SnCr4GeN2 [No. 187] by DFT-r2SCAN -> reflectance at 450 nm 48 %, reflectance at 550 nm 51 %, reflectance at 633 nm 54 %, reflectance at 650 nm 54 %
Sn2Cu2Y [No. 11] by DFT-r2SCAN -> reflectance at 450 nm 54 %, reflectance at 550 nm 56 %, reflectance at 633 nm 56 %, reflectance at 650 nm 56 %
Al3Ga2Sr3 [No. 194] by DFT-r2SCAN -> reflectance at 450 nm 51 %, reflectance at 550 nm 55 %, reflectance at 633 nm 54 %, reflectance at 650 nm 52 %
PtWNb6 [No. 139] by DFT-r2SCAN -> reflectance at 450 nm 60 %, reflectance at 550 nm 64 %, reflectance at 633 nm 68 %, reflectance at 650 nm 68 %
CaIn2Bi2 [I4/mmm] by r2SCAN+rVV10 -> reflectance at 450 nm 59 %, reflectance at 550 nm 53 %, reflectance at 633 nm 57 %, reflectance at 650 nm 58 %
PdRh2Zr3 [No. 65] by DFT-r2SCAN -> reflectance at 450 nm 33 %, reflectance at 550 nm 43 %, reflectance at 633 nm 58 %, reflectance at 650 nm 60 %
ScY2Se4 [No. 74] by r2SCAN+rVV10 -> reflectance at 450 nm 29 %, reflectance at 550 nm 19 %, reflectance at 633 nm 14 %, reflectance at 650 nm 14 %
Ir2RhLaB2 [No. 65] by DFT-r2SCAN -> reflectance at 450 nm 44 %, reflectance at 550 nm 50 %, reflectance at 633 nm 56 %, reflectance at 650 nm 56 %
Pt4CaSi2 [No. 136] by DFT-r2SCAN -> reflectance at 450 nm 51 %, reflectance at 550 nm 57 %, reflectance at 633 nm 56 %, reflectance at 650 nm 56 %
RuNi3Sc2 [No. 166] by DFT-r2SCAN -> reflectance at 450 nm 61 %, reflectance at 550 nm 62 %, reflectance at 633 nm 66 %, reflectance at 650 nm 66 %
Al5Rh6Sc [No. 65] by DFT-r2SCAN -> reflectance at 450 nm 44 %, reflectance at 550 nm 45 %, reflectance at 633 nm 48 %, reflectance at 650 nm 48 %
AuMn [No. 123] by DFT-r2SCAN -> reflectance at 450 nm 43 %, reflectance at 550 nm 46 %, reflectance at 633 nm 49 %, reflectance at 650 nm 49 %